Formula & Space group & Method & Result \\
\hline
michenerite (PdBiTe) & - & PET-OMAD-S (machine-learned potential) & unit cell volume 294.6 Å³; number of formula units Z 4 \\
wurtzite-derived magnesium germanium nitride & - & r2SCAN+rVV10 & unit cell volume 187.0 Å³; number of formula units Z 4 \\
PbThSe & I4/mmm & DFT (r2SCAN) & unit cell volume 663.6 Å³; number of atoms in the cell 24 \\
In$_{3}$AsS$_{6}$ & P$\bar{1}$ & r2SCAN+rVV10 & unit cell volume (20 atoms) 444.4 Å³ \\
MgZn$_{4}$Se$_{3}$Te$_{2}$ & R3m & PET-OMat-S (machine-learned potential) & unit cell volume (hexagonal axes, 30 atoms) 803.8 Å³; volume per atom 26.79 Å³ \\
PdIn2 & Fm-3m & SevenNet-l3i5 (machine-learned potential) & unit cell volume (Z = 4) 272.9 Å³ \\
YInGa$_{2}$ & P4/mmm & DFT (r2SCAN) & unit cell volume 83.92 Å³; number of atoms in the cell 4; volume per atom 20.98 Å³ \\
AgPS & Pbcn & DFT (r2SCAN) & unit cell volume (Z = 8) 499.9 Å³ \\
LiHfPtTl & F$\bar{4}$3m & DFT (PBEsol) & unit cell volume 273.2 Å³; number of formula units Z 4 \\
AgAuSrSnCl6 & R3 & MACE-MPA-0 (machine-learned potential) & unit cell volume (hexagonal axes, 30 atoms) 904.7 Å³ \\
AlCo$_{2}$Ni & P4/mmm & rVV10 & unit cell volume 46.21 Å³; number of atoms in the cell 4 \\
Y$_{5}$In$_{2}$O$_{2}$ & Imma & DFT (r2SCAN) & unit cell volume (36 atoms) 852.1 Å³ \\
Ba$_{2}$PbO$_{3}$ & P$\bar{1}$ & DFT (r2SCAN) & unit cell volume 269.5 Å³; number of atoms in the cell 12 \\
K$_{2}$PbZnAs$_{2}$ & P$\bar{6}$m2 & DFT (r2SCAN) & unit cell volume (Z = 1) 189.1 Å³ \\
LiScSSe & P3m1 & WC & unit cell volume (4 atoms) 82.86 Å³ \\
CsRbCaBrI$_{3}$ & Imm2 & PET-MAD-S 1.6 (machine-learned potential) & unit cell volume 659.1 Å³; number of formula units Z 2 \\